With vdW-DF-C09, we obtain for SrZn2P2 [P-3m1] (at 3 GPa) a conduction-band effective mass of 0.32 m0.